First-principles data

TaFe2 (space group Fd-3m) by PBE (remark: doubtful) → cell volume 317.2 Å³, number of formula units Z 8
roquesite (CuInS2) by PBEsol → cell volume 332.4 Å³, number of formula units Z 4
ScFeSb (space group Pnma) by r²SCAN → cell volume 229.7 Å³, number of atoms in the cell 12
rock-salt MgS by AM05 → cell volume (8 atoms) 140.3 Å³
hexagonal Pd2Ge by PET-MAD-S 1.6 (machine-learned potential) → cell volume 135.4 Å³, number of formula units Z 3
NbSe2 (space group P63mc) by r²SCAN+D3(BJ) → cell volume 132.3 Å³, number of atoms in the cell 6
Ba2PdCuP2 (space group Amm2) by r²SCAN+SOC → cell volume 286.8 Å³, number of formula units Z 2, volume per atom 23.90 Å³
CuPt-ordered InGaAs2 (space group R3m) by MACE-MPA-0 (machine-learned potential) → cell volume (hexagonal axes) 321.9 Å³, number of formula units Z 3
ZnCrO4 (space group Cmcm) by r²SCAN+rVV10 → cell volume (Z = 4) 280.8 Å³, volume per atom 11.70 Å³
K4LiMn3H12 (space group Im-3m) by r²SCAN → cell volume 492.8 Å³, number of atoms in the cell 40, volume per atom 12.32 Å³
Ni4GeSi (space group P4/mmm) by r²SCAN → cell volume 75.96 Å³, number of formula units Z 1, volume per atom 12.66 Å³
Al5N2As3 (space group R3m) by SevenNet-0 (machine-learned potential) → cell volume (hexagonal axes) 520.1 Å³, number of formula units Z 3
CaTa2O4 (space group Pbcm) by HSEsol → cell volume (Z = 4) 341.9 Å³
Cs2PdBr4 (space group I4/mmm) by MACE-MPA-0 (machine-learned potential) → cell volume (14 atoms) 644.1 Å³, volume per atom 46.01 Å³
RbNaPbO3 (space group C2/c) by r²SCAN → cell volume 414.0 Å³, number of formula units Z 4
Ba2AuGe3 (space group P-6m2) by r²SCAN → cell volume 170.3 Å³, number of formula units Z 1
LaLuAl4 (space group F-43m) by r²SCAN → cell volume 500.2 Å³, number of formula units Z 4
TaMoWAl (space group I4/mmm) by optB88-vdW → cell volume 262.5 Å³, number of atoms in the cell 16
RbLiTaNbO6 (space group R3m) by r²SCAN → cell volume (hexagonal axes, 30 atoms) 387.4 Å³
ThBi (space group Imma) by r²SCAN → cell volume (Z = 8) 493.3 Å³
Hf4C3 (space group R-3m) by r²SCAN → cell volume (hexagonal axes, Z = 3) 298.2 Å³, volume per atom 14.20 Å³
rutile-type ZrO2 (space group P42/mnm) by r²SCAN+rVV10 → cell volume 76.74 Å³, number of atoms in the cell 6
InSiTe3 (space group P-31m) by BEEF-vdW → cell volume (Z = 2) 338.6 Å³, volume per atom 33.86 Å³
Y2FeC2 (space group C2/m) by PBEsol → cell volume (Z = 4) 301.4 Å³